DFT results

Pt4Ca3Ge4 (Immm, no. 71) by r²SCAN => CIE L* 74, CIELAB a* -1, b* 4, CIELAB chroma C* 4